Calculated properties

Q: What does PET-OMAD-S (machine-learned potential) give for the ordered W₀.₈Mo₀.₂ (100) surface in I4/m, no. 87 (7.0 Å thick film)?
A: The surface energy is 3.81 J/m2.

Task: estimate the r²SCAN with the gap of HSE06, with independent particles result for ilmenite-type cobalt titanium trioxide.
Answer: film's extinction coefficient k at 365 nm 0.07 and film's refractive index n at 365 nm 2.73

Task: estimate the DFT-r2SCAN result for a dilute C substitutional on Si in hexagonal pentatitanium trisilicide (remark: with a chemical potential of -2.13 eV for the replaced atom).
Answer: heat of solution from its element -0.13 eV

Task: estimate the r²SCAN+rVV10 with HSE06 band edges result for Er(0001) deposited on InSe(0001) [P6₃/mmc] (remark: this method failed a lab check: a barrier's change between two metals on one substrate; 4f levels left out).
Answer: electron barrier 0.83 eV and hole barrier 0.29 eV